compound	symmetry	theory	result
Y<sub>2</sub>RhIn<sub>8</sub>	P4/mmm, tetragonal	DFT (r2SCAN)	unit cell volume 257.7 Å³; number of atoms in the cell 11; volume per atom 23.43 Å³
PbGe<sub>8</sub>C	R3m, rhombohedral	PET-OMAD-S (machine-learned potential)	unit cell volume (hexagonal axes, Z = 3) 659.7 Å³
body-centered cubic Al	-	SCAN	volume of the conventional unit cell 33.42 Å³; number of atoms in the cell 2
MnAu5	Cmmm	MACE-MPA-0 (machine-learned potential)	cell volume (Z = 2) 212.4 Å³
AgBr5Cl4	I4/m	r2SCAN+rVV10	unit cell volume 589.4 Å³; number of atoms in the cell 20
TbFe2Si2	I4/mmm	DFT (PBEsol)	unit cell volume (Z = 2) 145.2 Å³; volume per atom 14.52 Å³
C<sub>17</sub>H<sub>15</sub>NO<sub>4</sub>	P1, triclinic	r2SCAN+rVV10	conventional cell volume 338.6 Å³; number of atoms in the cell 37; volume per atom 9.150 Å³
ZrCo<sub>2</sub>Ge<sub>3</sub>	I4/mmm, tetragonal	PET-OMat-S (machine-learned potential)	cell volume V 373.5 Å³; number of formula units Z 4
LiHSO<sub>4</sub>	P1, triclinic	r2SCAN+rVV10	volume of the conventional unit cell (Z = 1) 85.96 Å³; volume per atom 12.28 Å³
Hf<sub>3</sub>Ta<sub>3</sub>FeGa<sub>2</sub>	P-62m, hexagonal	DFT (r2SCAN)	volume of the conventional unit cell (Z = 1) 159.5 Å³; volume per atom 17.72 Å³
YSi2NbO8	I-4m2	DFT (r2SCAN)	unit-cell volume 265.4 Å³; number of formula units Z 2
PbBeF4	P21/m	r2SCAN+rVV10	unit-cell volume (Z = 2) 167.6 Å³; volume per atom 13.97 Å³
AgZn<sub>4</sub>As<sub>3</sub>	R-3m, rhombohedral	DFT (PBEsol)	unit cell volume (hexagonal axes) 448.7 Å³; number of atoms in the cell 24
TiCl<sub>2</sub>	Fmm2, orthorhombic	HSE06+D3	cell volume V (Z = 4) 229.7 Å³
RbPt<sub>4</sub>Ge<sub>4</sub>	I4/m, tetragonal	DFT (r2SCAN)	unit-cell volume (Z = 2) 362.0 Å³
Hf<sub>5</sub>Sb<sub>4</sub>	P6<sub>3</sub>/mcm, hexagonal	MACE-MPA-0 (machine-learned potential)	cell volume 392.0 Å³; number of formula units Z 2